crystal & space group & experiment & functional & remark & result \\
\hline
Pb(111) on CaO(001) (rock salt structure) & - & - & r²SCAN+rVV10 & this method failed a lab check: a work of adhesion's change between two substrates & work of separation W$_{sep}$ 0.480 J/m2; effective work of adhesion min(W$_{sep}$, 2γ_metal) 0.477 J/m2; contact angle 88.6 degrees \\
CeSn$_3$ & Pm$\bar{3}$m & bulk modulus = 54 GPa & RPBE & - & incompressibility 54 GPa \\